DFT results

When Zn15SnP8N24 in #1 is calculated with r2SCANh, the cell volume (48 atoms) is 510.2 Å³. When CdHgSe2 in P3m1 is calculated with Stillinger-Weber (force field), the volume of the conventional unit cell (4 atoms) is 111.7 Å³ and the volume per atom is 27.91 Å³. When iron digermanide in #12 is calculated with PBEsol, the volume of the unit cell (Z = 4) is 166.3 Å³ and the volume per atom is 13.86 Å³. When Al3Ga2N4P in #44 is calculated with PET-OMat-S (machine-learned potential), the volume of the conventional unit cell is 250.5 Å³ and the number of atoms in the cell is 20. We ran r2SCAN+rVV10 on AuScO2 in R-3m and found that its cell volume V (hexagonal axes) is 163.8 Å³, its number of formula units Z is 3 and its volume per atom is 13.65 Å³. When WTiRuNi in #47 is calculated with optPBE-vdW, the cell volume is 56.86 Å³ and the number of formula units Z is 1. We ran r2SCAN+U on ZnNiGeO4 in #74 and found that its volume of the conventional unit cell is 284.2 Å³ and its number of atoms in the cell is 28. When Mn6FeInO2 in #225 is calculated with r2SCAN, the cell volume V (40 atoms) is 551.0 Å³ and the volume per atom is 13.78 Å³. When FeCoNi in #156 is calculated with PBEsol, the volume of the unit cell is 31.88 Å³ and the number of atoms in the cell is 3. We ran vdW-DF on BaSbAs in #38 and found that its conventional cell volume is 424.9 Å³ and its number of atoms in the cell is 12. We ran AM05 on Ti4AlC2O in #187 and found that its unit cell volume is 93.13 Å³ and its number of atoms in the cell is 8. We ran HSE06 on sodium yttrium carbonate in #160 and found that its unit cell volume (hexagonal axes, Z = 3) is 344.4 Å³. When KCoTe2 in #160 is calculated with ωB97X, the cell volume (hexagonal axes) is 317.1 Å³ and the number of atoms in the cell is 12. When Hf2B in #166 is calculated with vdW-DF3-opt2, the volume of the conventional unit cell (hexagonal axes, 18 atoms) is 287.9 Å³. When NbTiC in #59 is calculated with PET-MAD-S 1.6 (machine-learned potential), the unit cell volume is 80.97 Å³ and the number of atoms in the cell is 6. We ran r2SCAN on MgBO2F in #121 and found that its unit cell volume (20 atoms) is 171.2 Å³. When Sc3Sn in #194 is calculated with HSEsol, the unit cell volume is 177.6 Å³ and the number of formula units Z is 2. We ran PBEsol on LuMn2C2 in #70 and found that its unit cell volume (40 atoms) is 434.4 Å³. We ran TM on RhNi2Zn3 in #123 and found that its volume of the unit cell is 72.48 Å³ and its number of formula units Z is 1. We ran HSE06 on LaAgIn5 in #123 and found that its unit cell volume is 182.0 Å³ and its number of atoms in the cell is 7. When YBi2O4Cl in #123 is calculated with optB86b-vdW, the conventional cell volume is 133.4 Å³, the number of formula units Z is 1 and the volume per atom is 16.67 Å³. When niobium pentachloride in #87 is calculated with r2SCAN+rVV10, the volume of the unit cell is 309.5 Å³ and the number of atoms in the cell is 12. When iron trigallide in #136 is calculated with revPBE+D3, the unit cell volume is 247.2 Å³ and the number of atoms in the cell is 16. When bismuthyl chloride in #62 is calculated with MACE-MPA-0+D3(BJ) (machine-learned potential), the volume of the conventional unit cell (12 atoms) is 232.1 Å³. When BaMoSbO6 in P312 is calculated with PBEsol+U, the unit cell volume is 139.9 Å³, the number of atoms in the cell is 9 and the volume per atom is 15.54 Å³. When B2 ScCu is calculated with PBE+D3, the unit cell volume (2 atoms) is 32.88 Å³. When Li3MgIn4 in #115 is calculated with r2SCAN, the volume of the unit cell (8 atoms) is 168.9 Å³ and the volume per atom is 21.11 Å³. When ScGaTe2Se in P21/m is calculated with r2SCAN+rVV10, the cell volume V (20 atoms) is 578.2 Å³. When Ba4ZnAu in #123 is calculated with MACE-MPA-0 (machine-learned potential), the conventional cell volume is 266.4 Å³, the number of formula units Z is 1 and the volume per atom is 44.41 Å³. We ran PBEsol on aluminum arsenide and found that its unit cell volume is 183.4 Å³, its number of atoms in the cell is 8 and its volume per atom is 22.92 Å³. We ran r2SCAN on trigonal LN and found that its cell volume V (hexagonal axes) is 317.4 Å³ and its number of formula units Z is 6. When Ag16Hg8Ge7ReO32 in #1 is calculated with r2SCAN, the unit cell volume (Z = 1) is 981.1 Å³.